DFT results

- quaternary Heusler AlCoFeTi: vdW-DF2 unit cell volume 204.5 Å³, number of atoms in the cell 16